First-principles data

## ZnGa$_2$Se$_4$ (P$\bar{4}$2m, tetragonal), negative charge carriers (e⁻)
r²SCAN + SOC results
maximum power factor per unit relaxation time (PF/τ) at 300 K: 3.6 ×10¹⁰ W/(m K² s)
maximum power factor per unit relaxation time (PF/τ) at 600 K: 13 ×10¹⁰ W/(m K² s)
maximum power factor per unit relaxation time (PF/τ) at 900 K: 28 ×10¹⁰ W/(m K² s)

## CaAl2O4 (P21/m), holes
HSE06 + SOC results
maximum power factor per unit relaxation time (PF/τ) at 300 K: 8.8 ×10¹⁰ W/(m K² s)
maximum power factor per unit relaxation time (PF/τ) at 600 K: 17 ×10¹⁰ W/(m K² s)
maximum power factor per unit relaxation time (PF/τ) at 900 K: 31 ×10¹⁰ W/(m K² s)

## In$_5$As$_3$Se$_3$ (Pmm2, orthorhombic), negative charge carriers (e⁻)
HSE06 + SOC results
maximum power factor per unit relaxation time (PF/τ) at 300 K: 1.2 ×10¹⁰ W/(m K² s)
maximum power factor per unit relaxation time (PF/τ) at 600 K: 3.2 ×10¹⁰ W/(m K² s)
maximum power factor per unit relaxation time (PF/τ) at 900 K: 5.7 ×10¹⁰ W/(m K² s)

## SnSe$_2$ (R$\bar{3}$m, rhombohedral), negative charge carriers (e⁻)
HSE06 + SOC results
maximum power factor per unit relaxation time (PF/τ) at 300 K: 8.3 ×10¹⁰ W/(m K² s)
maximum power factor per unit relaxation time (PF/τ) at 600 K: 23 ×10¹⁰ W/(m K² s)
maximum power factor per unit relaxation time (PF/τ) at 900 K: 41 ×10¹⁰ W/(m K² s)

## alpha-SnS (Pnma, orthorhombic), valence-band holes
HSE06 + SOC results
maximum power factor per unit relaxation time (PF/τ) at 300 K: 9.3 ×10¹⁰ W/(m K² s)
maximum power factor per unit relaxation time (PF/τ) at 600 K: 22 ×10¹⁰ W/(m K² s)
maximum power factor per unit relaxation time (PF/τ) at 900 K: 38 ×10¹⁰ W/(m K² s)

## BaBi$_2$O$_6$ (Fddd, orthorhombic), negative charge carriers (e⁻)
HSE06 + SOC results
maximum power factor per unit relaxation time (PF/τ) at 300 K: 2.7 ×10¹⁰ W/(m K² s)
maximum power factor per unit relaxation time (PF/τ) at 600 K: 7.3 ×10¹⁰ W/(m K² s)
maximum power factor per unit relaxation time (PF/τ) at 900 K: 13 ×10¹⁰ W/(m K² s)

## Ruddlesden-Popper Sr$_2$HfO$_4$ (I4/mmm, tetragonal), negative charge carriers (e⁻)
r²SCAN + SOC results
maximum power factor per unit relaxation time (PF/τ) at 300 K: 8.6 ×10¹⁰ W/(m K² s)
maximum power factor per unit relaxation time (PF/τ) at 600 K: 18 ×10¹⁰ W/(m K² s)
maximum power factor per unit relaxation time (PF/τ) at 900 K: 28 ×10¹⁰ W/(m K² s)

## Ba$_3$Zr$_2$TiO$_9$ (P$\bar{3}$m1, trigonal), valence-band holes
HSE06 + SOC results
maximum power factor per unit relaxation time (PF/τ) at 300 K: 35 ×10¹⁰ W/(m K² s)
maximum power factor per unit relaxation time (PF/τ) at 600 K: 60 ×10¹⁰ W/(m K² s)
maximum power factor per unit relaxation time (PF/τ) at 900 K: 75 ×10¹⁰ W/(m K² s)